DFT results

* Ni2CoAuSe8 (C2/m, No. 12): DFT (PBEsol) (remark: doubtful: it relaxed to a cell whose proportions differ from the given one's by over 8%) unit cell volume (24 atoms) 433.0 Å³